Ca2MgCu4Ga3 [P-4m2, #115] / r2SCAN meta-GGA / electron occupation of the 3d subshell per copper atom 9.7 / centre of gravity of the occupied Cu 3d states with respect to the Fermi energy -3.27 eV / electron occupation of the 4s subshell per gallium atom 1.5 / centre of gravity of the occupied Ga 4s states with respect to the Fermi energy -6.36 eV / electron occupation of the 4p subshell per gallium atom 3.0 / centre of gravity of the occupied Ga 4p states with respect to the Fermi energy -2.46 eV
CaPdScO4 [C2/c, #15] / r2SCAN meta-GGA / EFG tensor eigenvalue V_zz for Ca 3.94 ×10²¹ V/m² / (V_xx − V_yy)/V_zz at the Ca site 0.53 / Ca quadrupolar coupling constant C_Q (absolute value) 3.89 MHz / highest NQR transition frequency for Ca 0.810 MHz / EFG tensor eigenvalue V_zz for Sc -3.21 ×10²¹ V/m² / (V_xx − V_yy)/V_zz at the Sc site 0.76
crystalline TaWN2 gate electrode on amorphous ZrO2 / r2SCAN meta-GGA (remark: a learned potential made the glass; this method failed its lab check) / effective metal work function 4.454 eV
Ba2Cu2AlF11 [P32, #145] / r2SCAN meta-GGA / G 25.6 GPa / elastic modulus 67.7 GPa / Poisson's ratio ν 0.32 / ρ 4.89 g/cm3 / bulk modulus B 61.7 GPa / elastic anisotropy (universal index) 0.17
hafnium digermanide [Fddd, #70] / r2SCAN meta-GGA / elastic stiffness constant C44 62.3 GPa / elastic stiffness constant C55 85.5 GPa / elastic stiffness constant C66 92.6 GPa
iron indium selenide [I-42m, #121], temperature: 300 K / r2SCAN+rVV10 / phonon frequency below which 50% of the heat is carried 35 1/cm / phonon frequency below which 90% of the heat is carried 63 1/cm
pyrochlore neodymium zirconate / Boltzmann equation in r2SCAN / off-diagonal fraction κ_OD/κ_L at 300 K (BTE, r2SCAN) 36.26 % / ratio of maximum to minimum directional lattice thermal conductivity at 300 K from the Boltzmann transport equation with the r2SCAN functional 1.00 / lattice thermal conductivity along the least conductive direction at 300 K (BTE, r2SCAN) 1.61 W/m-K / ⟨Γ/ω⟩ (phonon BTE, r2SCAN, 300 K) 7.90 % / lattice thermal conductivity (κ_xx + κ_yy + κ_zz)/3 at 300 K in r2SCAN 1.61 W/m-K [lab value: thermal conductivity = 1.6 W/(m K)]
CsAgZnCl4 [P21/m] / r2SCAN+rVV10 / Bader volume averaged over Cs sites 37.2 Å^3 / Bader volume averaged over Ag sites 20.4 Å^3 / Bader volume averaged over Zn sites 11.8 Å^3 / Bader volume averaged over Cl sites 30.0 Å^3